Computed values

SiHBr₃ (P6₃) / MACE-MPA-0+D3(BJ) (machine-learned potential) / lowest zone-center optical phonon frequency (negative if imaginary) 32.44 cm-1
BaAu₂P₄ (Fddd), -1% biaxial strain in the (010) plane / r2SCAN meta-GGA / lowest zone-center optical phonon frequency (negative if imaginary) 23.70 cm-1
Cs₂SrF₄ (I4/mmm), at 1 GPa / HSE06 hybrid DFT / lowest zone-center optical phonon frequency (negative if imaginary) 34.33 cm-1
Ir₄Sb₄TeSe₃ (R3) / HSE06 hybrid DFT / lowest zone-center optical phonon frequency (negative if imaginary) 100.5 cm-1
SnHgS₂ (P3̄m1) / DFT (PBEsol) / lowest zone-center optical phonon frequency (negative if imaginary) 14.08 cm-1
TaSe2 (R-3m), +3% biaxial strain in the (0001) plane, other dimensions held / HSE06+D3(BJ) / lowest zone-center optical phonon frequency (negative if imaginary) 152.5 cm-1
Ga₂Al₂As₃Sb (Cmm2), +3% uniaxial strain along [010] / r2SCAN meta-GGA / lowest zone-center optical phonon frequency (negative if imaginary) 74.85 cm-1
ordered Ga₀.₅Al₀.₅As (Pmn2₁) / r2SCAN meta-GGA / lowest zone-center optical phonon frequency (negative if imaginary) 66.32 cm-1 / average lattice thermal conductivity at room temperature 37.37 W/m·K / isotopically pure lattice thermal conductivity κ_pure at room temperature, averaged over x, y and z 37.98 W/m·K [lab value: Ga0.5Al0.5As (alloy, F-43m): thermal conductivity 11 W/(m K) (alloy)]
ordered Ba₀.₅Sr₀.₅Te (R3̄m), -1.5% uniaxial strain along [11-20] / SG4 / lowest zone-center optical phonon frequency (negative if imaginary) 81.16 cm-1
Cr2Mn4Al3 (P-3m1) / PET-OMat-S (machine-learned potential) / lowest zone-center optical phonon frequency (negative if imaginary) 146.9 cm-1
CaAlLaAg (P4mm) / PET-OMat-S (machine-learned potential) / lowest zone-center optical phonon frequency (negative if imaginary) 78.44 cm-1
digallium pentatelluride (Ga₂Te₅) (I4/m), +1.2% biaxial strain in the (001) plane / DFT (PBEsol) / lowest zone-center optical phonon frequency (negative if imaginary) 60.15 cm-1 / average lattice thermal conductivity at room temperature 2.357 W/m·K / phonon thermal conductivity perpendicular to the c-axis at room temperature 2.024 W/m·K / c-axis lattice thermal conductivity at room temperature 3.023 W/m·K / isotopically pure lattice thermal conductivity κ_pure at room temperature, averaged over x, y and z 2.399 W/m·K
Ca₂PdAu (Fm3̄m), +1% biaxial strain in the (110) plane / r2SCAN meta-GGA / lowest zone-center optical phonon frequency (negative if imaginary) 47.94 cm-1
Cd₆Au (R3̄) / r2SCAN meta-GGA / lowest zone-center optical phonon frequency (negative if imaginary) 19.17 cm-1
Ti₂CSb (P6₃/mmc) / SevenNet-0 (machine-learned potential) / lowest zone-center optical phonon frequency (negative if imaginary) 63.00 cm-1
ordered In₀.₂Al₀.₈P (R3m), at 4.5 GPa / r2SCAN meta-GGA / lowest zone-center optical phonon frequency (negative if imaginary) 51.69 cm-1